GeO2(110) (P4_2/mnm) covered by AlInN2(010) (Pmc2_1) [wurtzite (10-10)]
functional: r²SCAN+rVV10 with HSE06 band edges
valence band lineup (film measured from the substrate): 1.77 eV
conduction band lineup (film measured from the substrate): 0.54 eV

amorphous tantalum hafnium germanium silicon oxide (Hf/(Ta+Hf+Ge+Si) = 0.17, Ge/(Ta+Hf+Ge+Si) = 0.11, Si/(Ta+Hf+Ge+Si) = 0.1)
functional: r²SCAN+rVV10
remark: a learned potential made the glass; this method failed its lab check; its conductivities tend to be low
kAF (T = 300 K): 0.627 W m⁻¹ K⁻¹
α(300 K): 0.295 mm²/s

RhNi4 (space group No. 87)
functional: DFT-PBEsol
single-crystal elastic constant C13: 192.5 GPa
single-crystal elastic constant C33: 323.3 GPa
single-crystal elastic constant C44: 152.0 GPa
maximum site-projected spin moment: 0.729 Bohr magnetons
Poisson's ratio νH in the Hill approximation: 0.300
longitudinal sound speed in the polycrystalline material: 6.161 km s⁻¹

Fd-3m La2Zr2O7(110) on P-4m2 CdZnTe2(100) [zincblende (110)]
functional: r²SCAN+rVV10 with HSE06 band edges
valence band lineup (film measured from the substrate): -2.48 eV
conduction band lineup (film measured from the substrate): 1.53 eV

vacancy-ordered double perovskite Cs2TeBr6 (space group Fm-3m)
functional: r²SCAN+rVV10 and r²SCAN
frequency of the most intense IR-active phonon: 190 cm-1
IIR of the strongest band: 890 km/mol
total infrared intensity: 998 km/mol
highest polar LO phonon frequency: 220 cm-1

Sr2LaAlGe2O9 (space group No. 63)
functional: DFT-r2SCAN
bulk elastic modulus: 85 GPa

Sm3DyO6 (space group No. 148)
functional: DFT-r2SCAN
heat of formation: -3.77 eV/atom

Nb2V3Rh (space group P63/mmc)
functional: DFT-r2SCAN
orbital-resolved DOS at EF for Nb 4d (eV⁻¹ per Nb atom): 0.81
orbital-resolved DOS at EF for V 3d (eV⁻¹ per V atom): 0.98
orbital-resolved DOS at EF for Rh 4d (eV⁻¹ per Rh atom): 0.62

RbCoHfS3 (space group P21/m)
functional: DFT-r2SCAN
cohesive energy per atom with spin-orbit coupling (SOC): 4.80 eV/atom

chalcopyrite silver gallium sulfide (space group No. 122)
functional: DD-r²SCANH
calculated min. direct gap: 2.627 eV
experiment: band gap = 2.6 eV

KHCl2 (space group R-3m)
functional: optPBE-vdW
lowest zone-centre optic mode frequency (negative when imaginary): 67.70 cm-1

KNaZrS3 (space group No. 15)
functional: r²SCAN + spin-orbit coupling
r²SCAN bandgap including SOC: 2.23 eV

ferroelectric orthorhombic hafnium oxide, Sc dopant on a Hf site adjacent to an Y dopant on a Hf site
functional: DFT-HSE06
pairing energy for Sc_{Hf}′ + Y_{Hf}′ ⇌ (Sc_{Hf}–Y_{Hf})′′ (isolated defects minus complex): -0.13 eV

LiErSe2 (space group No. 166)
functional: DFT-r2SCAN
remark: without LO-TO splitting
highest phonon wavenumber at q = 0 (without LO–TO splitting): 252 cm-1

BaAgAuBi2 (space group No. 11)
functional: r²SCAN+rVV10
electron occupation of the 6s subshell per bismuth atom: 1.9
occupied Bi 6s band centre relative to EF: -11.08 eV
electron occupation of the 6p subshell per bismuth atom: 3.9
occupied Bi 6p band centre relative to EF: -2.75 eV

SrSnO2 (space group No. 129)
functional: DFT-r2SCAN
heat of formation: -2.26 eV/atom

Mn2CoInN (space group No. 123)
functional: DFT-r2SCAN
imaginary part of the dielectric constant due to interband transitions at 3 eV: 14
imaginary part of the dielectric constant due to interband transitions at 5 eV: 7.7

Ba4AgGe3 (space group No. 25)
functional: DFT-r2SCAN
principal component of the electric field gradient at the silver site: -15.6 ×10²¹ V/m²
EFG asymmetry parameter η at the Ag site: 0.75

LaHfAs2 (space group No. 166)
functional: rev-vdW-DF2
electronic DOS in a window of about ±0.2 eV centered on the Fermi energy: 0.388 states/eV per atom
average vF: 6.444 10⁵ m/s

LaFe2SiP (space group I4mm)
functional: DFT-r2SCAN
principal component of the electric field gradient at the silicon site: 4.44 ×10²¹ V/m²
EFG asymmetry parameter η at the Si site: 0.10
principal component of the electric field gradient at the phosphorus site: 5.03 ×10²¹ V/m²
EFG asymmetry parameter η at the P site: 0.17

SiTe2O8 (space group No. 3)
functional: DFT-HSE06
heat of formation: -1.36 eV/atom

SbSiTe3 (space group R-3), temperature: 600, bands: hse06, carriers: electrons, doping: 19
functional: AMSET without the carriers' screening of phonons (r²SCAN's bands fitted to HSE06's, with spin-orbit coupling)
fraction of electron scattering due to polar phonons in the pure crystal at 600 K: 91 %
inverse electron lifetime due to polar phonons in the impurity-free crystal at 600 K: 60.3 per ps
AMSET thermopower at n = 10¹⁹ cm⁻³ and T = 600 K: -194 μV/K

K3FeTa2O9 (space group No. 164)
functional: DFT-HSE06
calculated band gap in one spin channel: 5.37 eV

MgLaAg2 (space group No. 166)
functional: DFT-HSE06
lowest zone-centre optic mode frequency (negative when imaginary): 83.44 cm-1